Computed values

Formula	Space group	System	Method	Volume occupied by a single inserted Cl atom [Å3]	Cl-induced change in net cell magnetic moment (one atom added) [Bohr magnetons]
Ni₇B₃	P6₃mc	Clᵢ defect	r2SCAN	21.0	0.00